Calculated properties

At the PBE0 level, a pair made of H in an interstitial position and a Ti-for-Hf substitution in ordered Hf0.5Zr0.5O2 in Pc, No. 7 (modeled as an ordered alloy) shows a binding energy for Ti_Hf (q = +1) + H_i (q = +1) → (Ti_Hf–H_i) (q = +2) (energy cost of separating the pair) of 0.14 eV, a binding energy for Ti_Hf (q = 0) + H_i (q = +1) → (Ti_Hf–H_i) (q = +1) (energy cost of separating the pair) of 0.15 eV, a binding energy for Ti_Hf (q = -1) + H_i (q = +1) → (Ti_Hf–H_i) (q = 0) (energy cost of separating the pair) of 0.50 eV, a binding energy for Ti_Hf (q = -1) + H_i (q = -1) → (Ti_Hf–H_i) (q = -2) (energy cost of separating the pair) of 0.01 eV and a binding energy for Ti_Hf (q = -2) + H_i (q = -1) → (Ti_Hf–H_i) (q = -3) (energy cost of separating the pair) of -0.01 eV.
According to HSE06, a pair made of S at a substitutional site and Al at a substitutional site in carbon in Fd-3m, No. 227 has a binding energy for Fermi energy at the valence band edge (energy cost of separating the pair) of 1.60 eV, a binding energy for Fermi energy at mid-gap (energy cost of separating the pair) of 2.38 eV, a binding energy for Fermi energy at the conduction band edge (energy cost of separating the pair) of 0.27 eV and a binding energy for neutral pair from neutral constituents (energy cost of separating the pair) of 3.96 eV.
According to r2SCAN, a pair made of H in an interstitial position and a La-for-Al substitution in alpha-aluminum(III) oxide has a binding energy for La_Al (q = +1) + H_i (q = +1) → (La_Al–H_i) (q = +2) (energy cost of separating the pair) of 0.05 eV, a binding energy for La_Al (q = 0) + H_i (q = +1) → (La_Al–H_i) (q = +1) (energy cost of separating the pair) of 0.46 eV and a binding energy for La_Al (q = 0) + H_i (q = -1) → (La_Al–H_i) (q = -1) (energy cost of separating the pair) of 0.16 eV.
At the r2SCAN level, a pair made of Te at a substitutional site and Sn at a substitutional site in elemental silicon shows a binding energy for Sn_Si (q = 0) + Te_Si (q = +2) → (Sn_Si–Te_Si) (q = +2) (energy cost of separating the pair) of 0.18 eV, a binding energy for Sn_Si (q = 0) + Te_Si (q = +1) → (Sn_Si–Te_Si) (q = +1) (energy cost of separating the pair) of 0.14 eV and a binding energy for Sn_Si (q = 0) + Te_Si (q = 0) → (Sn_Si–Te_Si) (q = 0) (energy cost of separating the pair) of 0.12 eV.
According to r2SCAN, a pair made of a C-for-O substitution and an Al-for-Zr substitution in m-zirconium(IV) oxide has a binding energy for Al_Zr (q = -1) + C_O (q = +3) → (Al_Zr–C_O) (q = +2) (energy cost of separating the pair) of 2.42 eV, a binding energy for Al_Zr (q = -1) + C_O (q = +2) → (Al_Zr–C_O) (q = +1) (energy cost of separating the pair) of 2.14 eV and a binding energy for Al_Zr (q = -1) + C_O (q = -2) → (Al_Zr–C_O) (q = -3) (energy cost of separating the pair) of -0.41 eV.
At the r2SCAN level, a pair made of an O-for-N substitution and an In-for-Ga substitution in gallium mononitride shows a binding energy for In_Ga (q = 0) + O_N (q = +1) → (In_Ga–O_N) (q = +1) (energy cost of separating the pair) of 0.14 eV.
According to HSE06, a pair made of a Sn-for-In substitution and a Sn-for-In substitution in indium gallium zinc oxide in P2/m, No. 10 (modeled as an ordered alloy) has a binding energy for Sn_In (q = +1) + Sn_In (q = +1) → (Sn_In–Sn_In) (q = +2) (energy cost of separating the pair) of -0.44 eV.
At the PBE0 level, Zn on Al's site next to a vacancy of N in wurtzite AlN in P63mc shows a binding energy for Zn_Al (q = 0) + V_N (q = +2) → (Zn_Al–V_N) (q = +2) (energy cost of separating the pair) of 2.53 eV, a binding energy for Zn_Al (q = -1) + V_N (q = +2) → (Zn_Al–V_N) (q = +1) (energy cost of separating the pair) of 2.03 eV, a binding energy for Zn_Al (q = -1) + V_N (q = +1) → (Zn_Al–V_N) (q = 0) (energy cost of separating the pair) of 1.50 eV, a binding energy for Zn_Al (q = -1) + V_N (q = 0) → (Zn_Al–V_N) (q = -1) (energy cost of separating the pair) of 0.86 eV and a binding energy for Zn_Al (q = -1) + V_N (q = -1) → (Zn_Al–V_N) (q = -2) (energy cost of separating the pair) of 0.19 eV.
According to HSE06, a pair made of H in an interstitial position and a P-for-Si substitution in β-carborundum has a binding energy for P_Si (q = +1) + H_i (q = +1) → (P_Si–H_i) (q = +2) (energy cost of separating the pair) of -0.37 eV and a binding energy for P_Si (q = +1) + H_i (q = -1) → (P_Si–H_i) (q = 0) (energy cost of separating the pair) of 0.41 eV.
According to HSE06, a pair made of a Se-for-As substitution and a N-for-As substitution in gallium monoarsenide (remark: the host may rearrange around N_As–Se_As(-1)) has a binding energy for N_As (q = 0) + Se_As (q = +1) + 2 e⁻ → (N_As–Se_As) (q = -1) (energy cost of separating the pair) of 0.06 eV.
According to HSE06, W on Hf's site next to Zr on Hf's site in monoclinic HfO2 in P21/c (remark: some electrons of W_Hf–Zr_Hf(-3) may be the host's own; some electrons of W_Hf(-3) may be the host's own) has a binding energy for Fermi energy at the conduction band edge (energy cost of separating the pair) of 0.07 eV.
At the r2SCAN level, a pair made of a Si monovacancy and a Hf-for-Si substitution in beta-trisilicon tetranitride in P6_3/m, No. 176 (remark: the host may rearrange around Hf_Si–v_Si(-2); Hf_Si–v_Si can rearrange into a lower defect; v_Si can rearrange into a lower defect) shows a binding energy for Hf_Si (q = 0) + V_Si (q = -2) → (Hf_Si–V_Si) (q = -2) (energy cost of separating the pair) of 1.57 eV.
At the r2SCAN level, a pair made of a P-for-Si substitution and a Mg-for-Si substitution in quartz (silicon(IV) oxide) in P3_221, No. 154 (remark: the host may rearrange around Mg_Si–P_Si(+1); the host may rearrange around Mg_Si(0)) shows a binding energy for Mg_Si (q = 0) + P_Si (q = +1) → (Mg_Si–P_Si) (q = +1) (energy cost of separating the pair) of 1.05 eV.
According to HSE06, a pair made of a N-for-Se substitution and a Li-for-Zn substitution in zinc monoselenide has a binding energy for Li_Zn (q = -1) + N_Se (q = -1) + h⁺ → (Li_Zn–N_Se) (q = -1) (energy cost of separating the pair) of 0.38 eV and a binding energy for Li_Zn (q = -1) + N_Se (q = -1) → (Li_Zn–N_Se) (q = -2) (energy cost of separating the pair) of -0.62 eV.
At the HSE06 level, a pair made of a Mg-for-In substitution and a Cd-for-In substitution in indium monophosphide (remark: the host may rearrange around Cd_In–Mg_In(0)) shows a binding energy for Fermi energy at the valence band edge (energy cost of separating the pair) of 0.08 eV and a binding energy for neutral pair from neutral constituents (energy cost of separating the pair) of 0.08 eV.
At the HSE06 level, a pair made of a Ti-for-Ga substitution and a Si-for-Ga substitution in monoclinic gallium sesquioxide shows a binding energy for Fermi level at the host's own trapped hole's level (energy cost of separating the pair) of -0.27 eV, a binding energy for Fermi energy at mid-gap (energy cost of separating the pair) of -0.27 eV, a binding energy for Fermi energy at the conduction band edge (energy cost of separating the pair) of 0.02 eV and a binding energy for neutral pair from neutral constituents (energy cost of separating the pair) of 0.02 eV.